[DD-RSH-CAM] Li3Al2H8(BH4) (P1): theoretical bandgap = 9.17 eV